First-principles data

| Formula | Symmetry | Functional | Remark | Net magnetic moment [μB/formula unit] |
|---|---|---|---|---|
| CuRuCo4Ni4 | P2/m | PBEsol+SOC | another spin order may be lower | 9.13 |
| tetragonal Co1 Li1 O2 | #123 | WC | another spin order may be lower | 2.36 |
| monoclinic Ir1 Ni1 O4 | #13 | r²SCAN | - | 0.82 |
| monoclinic Br6 Sn2 Sr1 | #12 | rev-vdW-DF2 | - | 0.00 |
| monoclinic Ca1 La2 Se6 Zr1 | #12 | r²SCAN | - | 0.00 |
| tetragonal Ca1 In6 Tm1 | #123 | r²SCAN | 4f moments left out | 0.00 |
| trigonal Al1 F6 Ni1 Tl1 | #149 | r²SCAN | - | 2.00 |
| MgB2O4 | I-4 | r²SCAN | - | 0.00 |
| inverse spinel NiFe2O4 | #74 | RPBE | - | 2.00 |
| monoclinic C3 Co6 In2 Mg1 Ru3 | #12 | GGA-PBEsol | another spin order may be lower | 3.60 |
| Cs2PtH2 | P63/mmc | HSEsol | - | 0.00 |
| trigonal Mn1 Pt6 Sc4 Ti1 | #164 | GGA-PBEsol | another spin order may be lower | 3.59 |
| tetragonal Bi1 N2 U2 | #139 | LDA | - | 3.00 |
| rhombohedral Hf1 Se6 Ti2 | #148 | r2SCAN+D4 | - | 0.00 |
| D03 Fe3Ge | - | HSE06 | doubtful: the run may have ended in a false, metastable or unconverged electronic or spin state | 8.53 |
| orthorhombic Co5 Ir1 Pt2 | #38 | r²SCAN | another spin order may be lower | 11.38 |